DFT results

Within r2SCAN meta-GGA, Sr2Ir3AgGe4 (P-4m2) is found to have a plasma frequency of 3.83 eV, an rms electron group velocity at E_F of 4.39 ×10⁵ m/s, a product of resistivity and mean free path of 15.8 ×10⁻¹⁶ Ω m², a smallest intraband plasma frequency of 2.55 eV, a maximum Drude plasma frequency of 4.34 eV and a ρλ product along the best axis of 12.6 ×10⁻¹⁶ Ω m².
the potassium uranium ruthenium oxide K2URuO6 (Fm-3m, #225) was studied in r2SCAN meta-GGA, where its plasma frequency equals 1.42 eV, its rms electron group velocity at E_F equals 2.01 ×10⁵ m/s and its product of resistivity and mean free path equals 54.3 ×10⁻¹⁶ Ω m².
the rhodium palladium antimonide Rh2PdSb (P4/mmm, #123) was studied in r2SCAN meta-GGA, where its plasma frequency equals 3.18 eV, its rms electron group velocity at E_F equals 2.69 ×10⁵ m/s, its product of resistivity and mean free path equals 14.0 ×10⁻¹⁶ Ω m², its smallest intraband plasma frequency equals 2.85 eV, its maximum Drude plasma frequency equals 3.33 eV and its ρλ product along the best axis equals 13.0 ×10⁻¹⁶ Ω m².
Within r2SCAN meta-GGA, the Ti-Ni-Au compound Ti3Ni2Au (P-3m1, #164) is found to have a plasma frequency of 1.97 eV, an rms electron group velocity at E_F of 1.82 ×10⁵ m/s, a product of resistivity and mean free path of 26.3 ×10⁻¹⁶ Ω m², a smallest intraband plasma frequency of 1.94 eV, a maximum Drude plasma frequency of 2.05 eV and a ρλ product along the best axis of 25.3 ×10⁻¹⁶ Ω m².